r²SCAN predicts that orthorhombic Sc2S3 (scandium(III) sulfide) (Fddd) (carriers: holes, level: amset, length: 16, thickness: 5, oxide: 1, gates: 2, supply: 0.7, off: -8) has a pMOS SS of 75 mV per decade, a p-MOSFET drain-induced barrier lowering of 84 mV/V, a hole drift mobility along the source–drain axis of 35.4 cm2/V·s and a Fröhlich scattering rate of holes in the channel of 64.1 per ps.